Computed values

Crystal	Space group	Method	Result
La2ZrAg	P4/mmm	r²SCAN	4d-projected electron count per Ag site in the occupied bands 9.8; centre of gravity of the occupied Ag 4d states with respect to the Fermi energy -5.00 eV
Ca2Sn2Bi3	C2/m	r²SCAN+rVV10	6p-projected electron count per Bi site in the occupied bands 3.7; centre of gravity of the occupied Bi 6p states with respect to the Fermi energy -2.30 eV
La7IrPt4	Cm	r²SCAN	5d-projected electron count per La site in the occupied bands 2.0; centre of gravity of the occupied La 5d states with respect to the Fermi energy -2.43 eV; 4f-projected electron count per La site in the occupied bands 0.2; centre of gravity of the occupied La 4f states with respect to the Fermi energy -2.50 eV; 5d-projected electron count per Ir site in the occupied bands 8.0; centre of gravity of the occupied Ir 5d states with respect to the Fermi energy -2.73 eV
Rb6CaCl8	R-3	r²SCAN+rVV10	4p-projected electron count per Rb site in the occupied bands 6.0; rubidium 4p band centre (filled states only, valence band top at zero) -8.51 eV; 3p-projected electron count per Cl site in the occupied bands 5.8; chlorine 3p band centre (filled states only, valence band top at zero) -0.74 eV
YCo2GeN	Cmcm	r²SCAN	4p-projected electron count per Ge site in the occupied bands 3.1; centre of gravity of the occupied Ge 4p states with respect to the Fermi energy -3.89 eV; 2p-projected electron count per N site in the occupied bands 4.2; centre of gravity of the occupied N 2p states with respect to the Fermi energy -4.86 eV
Sr2Au3In	Fmmm	r²SCAN	5d-projected electron count per Au site in the occupied bands 9.8; centre of gravity of the occupied Au 5d states with respect to the Fermi energy -4.42 eV; 5s-projected electron count per In site in the occupied bands 1.6; centre of gravity of the occupied In 5s states with respect to the Fermi energy -5.53 eV; 5p-projected electron count per In site in the occupied bands 2.7; centre of gravity of the occupied In 5p states with respect to the Fermi energy -2.17 eV
Sr2YNi2AlO7	Ima2	r²SCAN+U	2p-projected electron count per O site in the occupied bands 5.2; oxygen 2p band centre (filled states only, valence band top at zero) -3.18 eV
TaVIrPt	Pmmm	r²SCAN	5d-projected electron count per Pt site in the occupied bands 8.8; centre of gravity of the occupied Pt 5d states with respect to the Fermi energy -4.49 eV
Li4Cr3Sn2V3O16	P1	r²SCAN+U	3d-projected electron count per V site in the occupied bands 3.0; vanadium 3d band centre (filled states only, valence band top at zero) -3.35 eV; 2p-projected electron count per O site in the occupied bands 5.0; oxygen 2p band centre (filled states only, valence band top at zero) -4.05 eV
Ni3ZnGa3	R-3m	r²SCAN	3d-projected electron count per Ni site in the occupied bands 8.9; centre of gravity of the occupied Ni 3d states with respect to the Fermi energy -2.23 eV; 3d-projected electron count per Zn site in the occupied bands 9.9; centre of gravity of the occupied Zn 3d states with respect to the Fermi energy -7.61 eV; 4s-projected electron count per Ga site in the occupied bands 1.2; centre of gravity of the occupied Ga 4s states with respect to the Fermi energy -7.38 eV
YPaS3	Pnma	r²SCAN	4d-projected electron count per Y site in the occupied bands 1.8; 6d-projected electron count per Pa site in the occupied bands 2.5; 5f-projected electron count per Pa site in the occupied bands 1.9; centre of gravity of the occupied Pa 5f states with respect to the Fermi energy -1.22 eV; 3p-projected electron count per S site in the occupied bands 4.5; centre of gravity of the occupied S 3p states with respect to the Fermi energy -4.28 eV
Nb2Zn3Al3	Pmmm	r²SCAN	4d-projected electron count per Nb site in the occupied bands 5.0; centre of gravity of the occupied Nb 4d states with respect to the Fermi energy -2.65 eV; 3d-projected electron count per Zn site in the occupied bands 9.9; centre of gravity of the occupied Zn 3d states with respect to the Fermi energy -7.98 eV; 3p-projected electron count per Al site in the occupied bands 2.5; centre of gravity of the occupied Al 3p states with respect to the Fermi energy -4.21 eV
C30H30N8O6	P-1	r²SCAN+rVV10	2p-projected electron count per C site in the occupied bands 2.7; carbon 2p band centre (filled states only, valence band top at zero) -4.97 eV; 1s-projected electron count per H site in the occupied bands 0.7; hydrogen 1s band centre (filled states only, valence band top at zero) -5.75 eV; 2p-projected electron count per O site in the occupied bands 4.6; oxygen 2p band centre (filled states only, valence band top at zero) -3.41 eV
Ni2FeGeO6	P1	r²SCAN+U	4p-projected electron count per Ge site in the occupied bands 0.9; germanium 4p band centre (filled states only, valence band top at zero) -5.29 eV; 2p-projected electron count per O site in the occupied bands 5.1; oxygen 2p band centre (filled states only, valence band top at zero) -3.42 eV
Ag2Al2SnS6	C2/m	r²SCAN	3p-projected electron count per S site in the occupied bands 4.7; sulfur 3p band centre (filled states only, valence band top at zero) -2.37 eV
La3IrAu	Pnma	r²SCAN	5d-projected electron count per La site in the occupied bands 2.1; centre of gravity of the occupied La 5d states with respect to the Fermi energy -2.11 eV; 4f-projected electron count per La site in the occupied bands 0.2; centre of gravity of the occupied La 4f states with respect to the Fermi energy -2.18 eV; 5d-projected electron count per Ir site in the occupied bands 7.9; centre of gravity of the occupied Ir 5d states with respect to the Fermi energy -2.90 eV
ZnNi5Se8	F-43m	r²SCAN	3d-projected electron count per Zn site in the occupied bands 10; centre of gravity of the occupied Zn 3d states with respect to the Fermi energy -7.37 eV; 3d-projected electron count per Ni site in the occupied bands 8.6; centre of gravity of the occupied Ni 3d states with respect to the Fermi energy -2.58 eV; 4p-projected electron count per Se site in the occupied bands 4.6; centre of gravity of the occupied Se 4p states with respect to the Fermi energy -3.67 eV
CuAg2Au6	C2/m	r²SCAN	3d-projected electron count per Cu site in the occupied bands 9.8; centre of gravity of the occupied Cu 3d states with respect to the Fermi energy -2.30 eV; 4d-projected electron count per Ag site in the occupied bands 9.9; centre of gravity of the occupied Ag 4d states with respect to the Fermi energy -4.64 eV; 5d-projected electron count per Au site in the occupied bands 9.8; centre of gravity of the occupied Au 5d states with respect to the Fermi energy -4.40 eV
C12H10O16Tb2	P-1	r²SCAN+rVV10	5d-projected electron count per Tb site in the occupied bands 1.2; terbium 5d band centre (filled states only, valence band top at zero) -4.16 eV; 1s-projected electron count per H site in the occupied bands 0.4; hydrogen 1s band centre (filled states only, valence band top at zero) -6.52 eV; 2p-projected electron count per C site in the occupied bands 2.3; carbon 2p band centre (filled states only, valence band top at zero) -5.23 eV
Mn2Sb3O6Cl	P2/c	r²SCAN+U+rVV10	3d-projected electron count per Mn site in the occupied bands 5.2; manganese 3d band centre (filled states only, valence band top at zero) -2.59 eV; 5s-projected electron count per Sb site in the occupied bands 1.5; antimony 5s band centre (filled states only, valence band top at zero) -6.90 eV; 5p-projected electron count per Sb site in the occupied bands 1.6; antimony 5p band centre (filled states only, valence band top at zero) -4.23 eV
Er2Al3Ge4	Cmce	r²SCAN	5d-projected electron count per Er site in the occupied bands 2.2; centre of gravity of the occupied Er 5d states with respect to the Fermi energy -3.47 eV; 3p-projected electron count per Al site in the occupied bands 1.9; centre of gravity of the occupied Al 3p states with respect to the Fermi energy -5.48 eV; 4s-projected electron count per Ge site in the occupied bands 1.3; centre of gravity of the occupied Ge 4s states with respect to the Fermi energy -8.96 eV
Hf2ZrPd4As4	Pm	r²SCAN	4s-projected electron count per As site in the occupied bands 1.5; centre of gravity of the occupied As 4s states with respect to the Fermi energy -12.06 eV; 4p-projected electron count per As site in the occupied bands 3.7; centre of gravity of the occupied As 4p states with respect to the Fermi energy -4.15 eV
NH4SCN	P2_1/c	r²SCAN+rVV10	2p-projected electron count per C site in the occupied bands 2.1; carbon 2p band centre (filled states only, valence band top at zero) -3.74 eV; 1s-projected electron count per H site in the occupied bands 0.5; hydrogen 1s band centre (filled states only, valence band top at zero) -8.07 eV; 2p-projected electron count per N site in the occupied bands 4.0; nitrogen 2p band centre (filled states only, valence band top at zero) -5.77 eV
CaC2O4N4H6	P21/c	r²SCAN+rVV10	1s-projected electron count per H site in the occupied bands 0.5; hydrogen 1s band centre (filled states only, valence band top at zero) -6.83 eV
Tl3PaU2Te6	C2/m	r²SCAN+rVV10	6s-projected electron count per Tl site in the occupied bands 1.9; centre of gravity of the occupied Tl 6s states with respect to the Fermi energy -5.94 eV; 6p-projected electron count per Tl site in the occupied bands 1.0; 6d-projected electron count per Pa site in the occupied bands 2.5; 5f-projected electron count per Pa site in the occupied bands 1.9; centre of gravity of the occupied Pa 5f states with respect to the Fermi energy -0.83 eV
LaIr4Sn6	I-42m	r²SCAN	5d-projected electron count per La site in the occupied bands 2.1; centre of gravity of the occupied La 5d states with respect to the Fermi energy -3.50 eV; 4f-projected electron count per La site in the occupied bands 0.2; centre of gravity of the occupied La 4f states with respect to the Fermi energy -2.33 eV; 5d-projected electron count per Ir site in the occupied bands 8.2; centre of gravity of the occupied Ir 5d states with respect to the Fermi energy -3.49 eV
CaSi	Pnma	r²SCAN	3p-projected electron count per Si site in the occupied bands 3.6; centre of gravity of the occupied Si 3p states with respect to the Fermi energy -2.88 eV
Ba2SrGe2	Immm	r²SCAN	5p-projected electron count per Ba site in the occupied bands 6.0; centre of gravity of the occupied Ba 5p states with respect to the Fermi energy -13.88 eV; 4s-projected electron count per Ge site in the occupied bands 1.7; centre of gravity of the occupied Ge 4s states with respect to the Fermi energy -7.46 eV; 4p-projected electron count per Ge site in the occupied bands 3.9; centre of gravity of the occupied Ge 4p states with respect to the Fermi energy -1.25 eV
CoGe2F6	C2/c	r²SCAN+U	3d-projected electron count per Co site in the occupied bands 7.1; cobalt 3d band centre (filled states only, valence band top at zero) -2.22 eV; 4s-projected electron count per Ge site in the occupied bands 1.7; germanium 4s band centre (filled states only, valence band top at zero) -3.83 eV; 4p-projected electron count per Ge site in the occupied bands 0.9; germanium 4p band centre (filled states only, valence band top at zero) -3.56 eV
K2TlCu2Cl6	C2/m	r²SCAN+U+rVV10	3p-projected electron count per K site in the occupied bands 6.0; centre of gravity of the occupied K 3p states with respect to the Fermi energy -12.77 eV; 6s-projected electron count per Tl site in the occupied bands 1.9; centre of gravity of the occupied Tl 6s states with respect to the Fermi energy -3.68 eV; 6p-projected electron count per Tl site in the occupied bands 0.8; 3d-projected electron count per Cu site in the occupied bands 9.6
NdOs4As12	Im-3	r²SCAN	5d-projected electron count per Nd site in the occupied bands 2.1; centre of gravity of the occupied Nd 5d states with respect to the Fermi energy -3.25 eV; 5d-projected electron count per Os site in the occupied bands 7.1; centre of gravity of the occupied Os 5d states with respect to the Fermi energy -2.15 eV; 4s-projected electron count per As site in the occupied bands 1.6; centre of gravity of the occupied As 4s states with respect to the Fermi energy -10.76 eV
Y2MnCuC	P4/mmm	r²SCAN	4d-projected electron count per Y site in the occupied bands 2.1; centre of gravity of the occupied Y 4d states with respect to the Fermi energy -2.08 eV; 3d-projected electron count per Mn site in the occupied bands 5.5; centre of gravity of the occupied Mn 3d states with respect to the Fermi energy -2.81 eV; 3d-projected electron count per Cu site in the occupied bands 9.7; centre of gravity of the occupied Cu 3d states with respect to the Fermi energy -2.78 eV